Calculated properties

Ba3SiO5 (I4/mcm), interstitial H by r2SCAN with HSE06 band edges -> (−/+) charge transition level above the VBM 3.47 eV, (−/+) charge transition level below the CBM 1.55 eV
IrCo2Ta2 (P4/mbm) by r2SCAN meta-GGA -> 11 component of the elastic stiffness tensor in Voigt notation 414 GPa, 12 component of the elastic stiffness tensor in Voigt notation 183 GPa, 13 component of the elastic stiffness tensor in Voigt notation 186 GPa, 33 component of the elastic stiffness tensor in Voigt notation 399 GPa, 44 component of the elastic stiffness tensor in Voigt notation 141 GPa, 66 component of the elastic stiffness tensor in Voigt notation 149 GPa
SnHgNa2Te4 (C2), 119Sn Mössbauer resonance by r2SCAN+rVV10 -> δ(Sn) relative to CaSnO3 or SnO2 1.78 mm/s, quadrupole splitting (QS) at the Sn site -0.32 mm/s, principal component of the electric field gradient at the tin site 3.88 ×10²¹ V/m², asymmetry parameter of the electric field gradient at Sn 0.05
TaN(10-10) [P-6m2] deposited on Ta4N5(100) by r2SCAN+rVV10 -> interfacial work of separation 1.93 J/m², shortest interfacial contact distance 2.06 Å, Φ(TaN) − Φ(Ta4N5) 1.81 eV
Nb2Sc3Si3 (P63/mcm) by r2SCAN meta-GGA -> formation energy -0.78 eV per atom
HgAg2SiSe2Te2 (Aem2) by HSE06 hybrid DFT -> photon energy at which the absorption coefficient reaches 10 μm⁻¹ 2.175 eV, reflectivity at 589 nm 31.22 %, index of refraction n for 589 nm light 3.488, k at 589 nm 0.380, index of refraction n for 193 nm light 1.978, k at 193 nm 1.901
defect chalcopyrite ZnGa2Te4 (I-4), Mg on Ga's site, site 2c at 0 0.5 0.25 by HSE06 hybrid DFT -> (−/0) charge transition level above the VBM 0.05 eV, (−/0) charge transition level below the CBM 1.76 eV
Sn2Al2Ba (P4/nmm) by r2SCAN meta-GGA -> DOS at E_F with SOC 0.34 per eV per atom
SnNiAuIn (P3m1) by OFR2 -> calculated band gap 0.00 eV
IrTl2Br2F4 (C2/m) by r2SCAN+rVV10 -> energy above hull (E_hull) 44 meV per atom, cohesive energy 3.54 eV per atom, ρ_calc 7.47 g/cm³, formation energy per atom including spin-orbit coupling -1.422 eV per atom
Mo3FeCa2O12 (C2/c) by r2SCAN+U -> magnetic moment 0.00 μB/atom
BaGeB2Se6 (P1), p-type carriers by HSE06 + spin-orbit coupling -> maximum power factor divided by relaxation time at room temperature 13 ×10¹⁰ W/(m K² s), maximum power factor divided by relaxation time at 600 K 25 ×10¹⁰ W/(m K² s), maximum power factor divided by relaxation time at 900 K 29 ×10¹⁰ W/(m K² s)
BAsO3 (P-1) by r2SCAN+rVV10 shifted to the HSE06 gap -> n_∞ 1.80, clamped-ion dielectric permittivity ε(∞) 3.25, index of refraction n for 589 nm light 1.83, long-wavelength refractive-index anisotropy 0.121, 589 nm birefringence 0.129, Abbe number V_d 40
W2SeS3 (P-6m2) by r2SCAN and r2SCAN+rVV10 -> highest polar longitudinal optical phonon frequency 437 cm-1
AgCoTe4 (C2/m), (001) surface, ending in half a plane of Ag over Te by r2SCAN+rVV10 -> displacement of surface silver atoms away from the middle of the slab -0.26 Å
BaPdUO6 (P-31c) by r2SCAN meta-GGA -> uranium 5f occupation number per atom 2.5, occupied U 5f band centre relative to the VBM -2.17 eV, oxygen 2p occupation number per atom 4.7, occupied O 2p band centre relative to the VBM -2.69 eV